Computed values

Task: estimate the r²SCAN+rVV10 result for LiO3V (R-3).
Answer: volume per atom 9.5 Å³ per atom

Task: estimate the r²SCAN+U result for beta′-LiNiO4P (calculated at 300 K).
Answer: phonon frequency at which cumulative κ_lat reaches 50% of the total 97 cm-1 and phonon frequency at which cumulative κ_lat reaches 90% of the total 205 cm-1

Q: What does r²SCAN+U give for Ca2NiCoSi4O12 (C2)?
A: The modulus of rigidity (G) is 66.5 GPa, the elastic modulus is 169 GPa, the Poisson coefficient is 0.27, the density is 3.78 g/cm3, the bulk modulus B is 117 GPa and the AU is 0.42.

Task: estimate the r²SCAN+rVV10 with HSE06 band edges result for a F dopant on a Te site in CdMgTe2 (P3m1) (on the 1b lattice site, (x, y, z) = (1/3, 2/3, 0.12)).
Answer: ZPL energy for hole capture by the -1 charge state 1.27 eV, dFC (hole capture, initial charge state -1) 0.77 eV, peak emission energy Eem for hole capture at charge -1 (if radiative) 0.50 eV and free-to-bound emission linewidth at 300 K (hole capture in charge state -1) 0.48 eV

Task: estimate the HSE06+SOC result for BaCaMgAs2 (Cmc21).
Answer: Seebeck coefficient at zero doping and 600 K with 1/τ(E) ∝ DOS(E) -325 μV K⁻¹ and Seebeck coefficient at zero doping and 900 K with 1/τ(E) ∝ DOS(E) -286 μV K⁻¹

Q: What does DFT (r2SCAN) give for HfLa2O5 (Cmcm) (calculated at 300 K)?
A: The lattice thermal conductivity κL in the a direction is 6.2 W/m-K, the lattice thermal conductivity along [010] is 3.9 W/m-K and the lattice thermal conductivity along [001] is 6.6 W/m-K.

Task: estimate the r²SCAN+rVV10 with HSE06 band edges result for a Ti dopant on an Al site in dehydroxylated pyrophyllite (Al2O11Si4) (at the defect's most favorable μ limit).
Answer: E_f(q = +1, EF = E_VBM) -2.55 eV, E_f(q = -1, EF = E_VBM) 6.96 eV and E_f(q = -2, EF = E_VBM) 12.96 eV

Task: estimate the r²SCAN with HSE06 band edges result for a Li dopant on a Mg site in olivine-type Mg2S4Si (Pnma) (4c site (0.23, 0.25, 0.49), most favorable growth conditions for this defect).
Answer: E_form (EF at midgap) -0.23 eV

Task: estimate the r²SCAN+rVV10 result for CaF2(111) (Fm-3m) covered by CuSe2(010) (Pnnm).
Answer: minimum interfacial distance 2.91 Å and interface dipole potential step ΔV 0.0703 eV

Task: estimate the r²SCAN+rVV10 and r²SCAN result for Ag4Hg3Sn2Se9 (P1).
Answer: average ion-clamped dielectric constant 9.30

Task: estimate the DFT (r2SCAN) result for CaIn2Sn2 (Cmcm).
Answer: average Bader volume of Ca 14.7 Å3, average Bader volume of In 26.9 Å3 and average Bader volume of Sn 32.0 Å3

Q: What does r²SCAN+U shifted to the HSE06 gap give for Ba2CoGe2O7 (P-421m)?
A: The photon energy at which the direct absorption coefficient reaches 1 μm⁻¹ is 4.63 eV, the calculated E_onset − Eg is 0.92 eV, the photon energy at which the direct absorption coefficient reaches 10 μm⁻¹ is 5.53 eV, the direct optical absorption coefficient α at λ = 589 nm is 0.00 per μm and the ideal solar cell efficiency for a 0.5 μm thick absorber with direct absorption only is 0.0 %.

Task: estimate the DFT (r2SCAN) result for C2NbSi (R3m).
Answer: volume per atom 12.3 Å³ per atom

Task: estimate the DFT (r2SCAN) result for a neutral missing Sb atom in La6Mg23Sb (Fm-3m) (Sb-rich).
Answer: formation energy E_f 3.51 eV

Q: What does DFT (r2SCAN) give for Na4O5Te (P-1)?
A: The effective hole mass along a direction 9 degrees from the crystallographic b axis is 12 m_e, the mh at 7° to the (100) plane normal is 23 m_e and the hole mass along an axis tilted 19° from [011] is 37 m_e.

Q: What does r²SCAN+rVV10 give for FrLaMnSe3 (Cmcm)?
A: The E above hull is 18 meV per atom, the density is 5.38 g/cm3 and the DFT+SOC formation energy is -1.693 eV per atom.